Simulation summary

Al9 Ba1 Co2 (P6/mmm)
functional: r2SCAN meta-GGA
G: 70.1 GPa
Young's modulus E: 167 GPa
transverse contraction ratio: 0.19
density: 3.89 g/cm3
bulk modulus −V(∂P/∂V): 89.4 GPa
universal anisotropic index: 0.12